Task: estimate the r²SCAN result for K₃RhO₂ (space group Pnma).
Answer: unit cell volume 534.2 Å³ and number of formula units Z 4